DFT results

Calculations on C5H13NO7 (P2_1, #4) with r2SCAN+rVV10 yield an energy separation ΔE to the next valence band of 0.00 eV. Calculations on Ca2ScTaO6 (P2_1/c, #14) with r2SCAN yield an energy separation ΔE to the next valence band of 0.00 eV. With r2SCAN+rVV10, we obtain for CsYAs2S7 (C2) an energy separation ΔE to the next valence band of 0.08 eV. With r2SCAN, we obtain for SrB2S4 (Cc) an energy separation ΔE to the next valence band of 0.18 eV.